Calculated properties

Within DFT-HSE06, rhombohedral Ga₂Cd₂O₅ (R3m) is found to have a cell volume V (hexagonal axes, Z = 3) of 338.3 Å³ and a volume per atom of 12.53 Å³. rhombohedral GaCu₃Sc₂ (R-3m) was studied in DFT-r2SCAN, where its unit cell volume (hexagonal axes) equals 274.7 Å³ and its number of formula units Z equals 3. Within DFT-r2SCAN, NiCuGa (Amm2) is found to have a volume of the unit cell (12 atoms) of 167.6 Å³. Within rev-vdW-DF2, Pd10Sn2Te3Se (Amm2) is found to have a unit cell volume (32 atoms) of 623.5 Å³. Within DFT-r2SCAN, monoclinic Be₄LiP₃ (Cm) is found to have a unit cell volume (16 atoms) of 216.6 Å³ and a volume per atom of 13.54 Å³. rhombohedral Co₈VTi₃ (R3m) was studied in DFT-PBE, where its cell volume V (hexagonal axes, Z = 3) equals 434.9 Å³. La2MgIn (F-43m) was studied in DFT-r2SCAN, where its cell volume V (Z = 32) equals 3995 Å³ and its volume per atom equals 31.21 Å³. monoclinic Bi₃AsTe₃ (P2₁/m) was studied in PET-OMAD-S (machine-learned potential), where its unit cell volume (14 atoms) equals 451.7 Å³ and its volume per atom equals 32.26 Å³.